Computed values

Crystal & Symmetry & System & Method & Remark & Result \\
\hline
AgCu2TeS & P21/m & - & r²SCAN & - & shear modulus 9.3 GPa; Young's modulus 26.2 GPa; Poisson ratio 0.41; density 6.84 g/cm³; hydrostatic bulk modulus 48.4 GPa; universal anisotropy index 6.7 \\
lead(111)/Al-terminated Ti$_{2}$AlC(0001) (211 MAX structure) interface & - & - & r2SCAN+rVV10 & - & work of separation 1.19 J/m²; work of adhesion (at most twice the metal's surface energy) 0.93 J/m²; contact angle 0 degrees; spacing 2.67 Å \\
MgTiIrGa & F-43m & - & MACE-MPA-0 (machine-learned potential) & - & lowest optical phonon at the zone centre (negative if imaginary) 140.3 cm⁻¹ \\
copper(III) oxide & #43 & F on the O site, 8a site (0, 0, 0.08), in equilibrium with the host's decomposition products & r2SCAN with HSE06 band edges & further charges may be stable & formation energy with Fermi level at valence band top (charge +1) -1.02 eV \\
SrSnS$_{3}$ & #62 & at 300 kelvin & r²SCAN & - & cubic forces at classical thermal displacements percent of harmonic 18; four phonon percent of heat carrying phonons scattering 6; tunnelling percent of conductivity 9 \\
GaAl$_{3}$Sb$_{4}$ & #215 & - & r²SCAN & - & rms displacement along one axis (Al, 0 K) 5.4 pm; rms displacement along one axis (Al, 300 K) 10.3 pm; rms displacement along one axis (Ga, 0 K) 4.5 pm; rms displacement along one axis (Ga, 300 K) 10.4 pm; rms displacement along one axis (Sb, 0 K) 3.9 pm; rms displacement along one axis (Sb, 300 K) 9.6 pm \\
HgCdS$_{2}$ & #122 & - & r2SCAN+rVV10 and r2SCAN & - & electron Frohlich coupling 0.450; electron polaron binding 12 meV; electron polaron mass 0.084 m_e; hole Frohlich coupling 1.30; hole polaron binding 34 meV; hole polaron mass 1.1 m_e \\
CoPt$_{5}$ & #123 & - & r2SCAN + SOC & - & spin magnetisation 0.52 T \\
RbLiMo3O10 & Pnma & Li migration by the interstitial mechanism, charge: 1, path: the easiest & HSE06 on a learned potential's paths & - & migration barrier 0.50 eV \\
AuHg2GaSe3S & Cm & - & GGA-PBEsol & - & volume 25.4 Å³/atom \\
LiSm$_{2}$OsO$_{6}$ & #14 & 189Os nuclear gamma resonance (NGR) spectrum & r²SCAN & - & isomer shift against a source of ¹⁸⁹Ir (Os) -0.22 mm/s \\
YNbRh$_{2}$Bi$_{2}$ & #31 & at 300 kelvin & r²SCAN & - & frequency below which heat is carried (50%) 45 cm-1; frequency below which heat is carried (90%) 85 cm-1 \\
C18H12Dy2O14 & P-1 & (110) surface, ending in H (out of HO) over O (out of HO), half a plane of H, H (out of HO), O (out of HO) and 2 C & r2SCAN+rVV10 & 4f levels left out & filled surface states above valence top 0.83 eV; tensile surface stress averaged over directions 0.3 N/m \\
Gd$_{3}$AsS$_{2}$ & #164 & - & r2SCAN+rVV10 & - & largest atomic moment 7.04 μB; magnetisation 0.00 T; size of the spin polarisation at Fermi level 0.00 %; lead of parallel spins over the best other order -30 meV per magnetic atom \\
Zn7Ga3 & P-1 & neutral Ga-on-Zn antisite (site 3 of 4), 30-atom cell, Zn-rich & r²SCAN & - & formation energy -0.02 eV \\
InGa2Bi2 & P4/mbm & - & r2SCAN+rVV10 & - & mean Bader basin volume (In) 27.0 Å³; mean Bader basin volume (Ga) 20.1 Å³; mean Bader basin volume (Bi) 30.3 Å³ \\